Crystal & Space group & Method & Heat of formation [eV/atom] \\
\hline
Ga$_{2}$GeSiS$_{2}$ & P2$_{1}$/m, no. 11 & hybrid DFT (HSE06) & -0.5 \\